crystal	space group	system	method	remark	result
Ga2NiCl8	No. 15	-	HSE06	-	optical dielectric constant 2.97; index of refraction 1.72; optical anisotropy Δn 0.108; sub-bandgap reflectance 0.070; electronic polarizability volume 25.5 Å³ per formula unit
Te5Br2	No. 15	-	r2SCAN+rVV10	-	E_hull 62 meV per atom; energy of cohesion 2.31 eV per atom; theoretical density 5.50 g/cm³; E_form (SOC) -0.096 eV per atom
Ga3Co6Mn6Ge	No. 160	-	r2SCAN	-	E_form -0.24 eV per atom
Au4Mg	No. 74	-	r2SCAN	-	reflectivity for light of wavelength 450 nm 59 %; reflectivity for light of wavelength 550 nm 63 %; reflectivity for light of wavelength 633 nm 80 %; reflectivity for light of wavelength 650 nm 82 %
La4P3S	No. 65	-	r2SCAN+rVV10	-	plasma energy 3.43 eV; root-mean-square Fermi velocity 6.99 ×10⁵ m/s; interconnect figure of merit ρλ 29.4 ×10⁻¹⁶ Ω m²; lowest Drude plasma frequency 3.40 eV; highest plasma frequency ωp in any direction 3.47 eV; ρ × λ (best axis) 28.9 ×10⁻¹⁶ Ω m²
Na2AuTeI6	P1	-	r2SCAN+rVV10	-	closest Au–I contact distance 2.62 Å; closest Te–I contact distance 2.93 Å; closest Na–I contact distance 3.11 Å
pyrite-type NiS2	-	-	r2SCAN	-	size of the S NMR quadrupolar coupling CQ 34.4 MHz; S NQR frequency ν_NQR (highest line) 17.2 MHz
InRh3Y4	No. 123	-	r2SCAN	-	interband ε2 at 3 eV 9.7; interband ε2 at 5 eV 11
Na2PbCdCl6	R3	-	SOGGA	-	average high-frequency dielectric constant 3.491; direction-averaged n(0) 1.869; linear birefringence (e-ray index minus o-ray index) 0.007
Ga2Pt2TiCa	No. 164	-	r2SCAN	-	D(EF) 0.53 per eV per atom
Al2Au8Cu3	No. 65	-	r2SCAN	-	L* (CIELAB colour) 90; a* value 2; CIELAB b* 12; chroma (C*ab) 13
Na5FrAs2	No. 71	-	r2SCAN+rVV10	-	density-of-states mass of conduction electrons 0.087 mₑ; effective density of states in the conduction band at room temperature 6.4e+17 cm⁻³; CB1–CB2 separation 1.67 eV; hole effective mass mp* 1.2 mₑ; effective hole mass for density of states calculations 3.3 mₑ; VB effective density of states at room temperature 1.5e+20 cm⁻³
rock-salt NpSb	-	-	MS-PBEl	-	calculated bandgap 0.00 eV
CrMgCl6	No. 148	-	HSE06	-	net spin moment 0.25 μ_B/atom
film of tetragonal Hf3Ge2(110) on tetragonal MgAs4(101)	-	-	r2SCAN+rVV10	-	minimum interfacial distance 2.35 Å; interfacial dipole energy 0.17 eV
InPd5Mg6	No. 71	-	r2SCAN	-	single-crystal elastic constant C44 60.4 GPa; single-crystal elastic constant C55 16.7 GPa; single-crystal elastic constant C66 60.2 GPa
Al5W	No. 182	-	r2SCAN	-	unscreened Drude plasma energy 4.04 eV; minimum unscreened ħω_p over polarizations 3.70 eV; ħω of the lowest plasmon 18.49 eV; solar energy absorption of an opaque layer 45 %; VLT (10 nm film) 13 %; hyperbolic bandwidth 0.00 eV
AgZnGaTe3	Cm	(010) surface	r2SCAN+rVV10	-	surface formation energy 0.38 J m-2
BaSr2Fe2O6	I4/mmm	-	HSE06	-	largest sphere-integrated Fe moment magnitude 3.76 μ_B; largest sphere-integrated O moment magnitude 0.21 μ_B
P63/mmc AuSn(10-11) on Fm-3m GeTe(100)	-	-	r2SCAN+rVV10	-	minimum interfacial distance 2.56 Å
BP(001) contacted by Hf	-	-	r2SCAN	-	interfacial energy γ -0.148 J m-2
Co2YLaSi2	No. 99	-	r2SCAN	-	resistivity × MFP, worst axis 72.3 ×10⁻¹⁶ Ω m²
ScCu2YO4	No. 164	-	r2SCAN	-	density-of-states mass of conduction electrons 2.4 mₑ; effective density of states in the conduction band at room temperature 9.4e+19 cm⁻³; CB1–CB2 separation 0.55 eV; hole effective mass mp* 3.4 mₑ; effective hole mass for density of states calculations 16 mₑ; VB effective density of states at room temperature 1.5e+21 cm⁻³
SrNbO3	P4/mbm	-	r2SCAN	-	VLT (10 nm film) 97 %; hyperbolic bandwidth 0.00 eV; mean interband ε″ (800–2500 nm) 0.21
Ga2Ag9Mg	No. 123	-	r2SCAN	-	bulk modulus B0 94 GPa
ZnSnF6	R-3	-	r2SCAN	-	zinc electric field gradient (Vzz) -0.59 ×10²¹ V/m²; ηQ(Zn) 0.00; size of the Zn NMR quadrupolar coupling CQ 1.73 MHz; Zn NQR frequency ν_NQR (highest line) 0.519 MHz; tin electric field gradient (Vzz) -0.89 ×10²¹ V/m²; ηQ(Sn) 0.00
MoNbSe2Te2	P3m1	-	r2SCAN+rVV10	-	near-Fermi-level density of states (DOS, window half-width ≈ 0.2 eV) 0.536 states/eV per atom
BeTe1−xSex (x = 0.369)	No. 216	random solid solution	r2SCAN	-	E_form -0.61 eV per atom
WVO4	No. 33	-	r2SCAN+U	-	first-order pressure coefficient of the electronic gap -17.5 meV/GPa; calculated band-gap deformation potential dE_g/d ln V 4.08 eV; log-log slope of magnetic moment versus volume 0.07; K 232 GPa
Ga3CuAs2Se2	No. 115	oxygen incorporated on the arsenic sublattice	r2SCAN with HSE06 band edges	further charges may be stable	number of unpaired electrons per defect of charge 0 1; number of unpaired electrons per defect of charge -1 0.00
Y3AgO6	P-1	-	r2SCAN + spin-orbit coupling	The undoped crystal's own electrons and holes change the coefficient by 10 μV/K or more up to 10¹⁸ per cm³ at 900 K, and the second set's often at heavier doping and lower temperature too. Those values hang on the gap, and on giving electrons and holes the same relaxation time. r2SCAN usually makes a gap too narrow. HSE06 gives these bands a gap of 2.47 eV	S (undoped, highest-σ direction, 900 K) 25 uV/K; 900 K undoped thermopower along the axis of second-highest σ -170 uV/K; thermopower S at 900 K (undoped, direction of third-highest electrical conductivity) -46 uV/K
TiSbS4	No. 10	-	r2SCAN+rVV10	-	single-crystal elastic constant C11 153 GPa; single-crystal elastic constant C12 36.6 GPa; single-crystal elastic constant C13 12.4 GPa; single-crystal elastic constant C22 127 GPa; single-crystal elastic constant C23 9.0 GPa; single-crystal elastic constant C33 31.1 GPa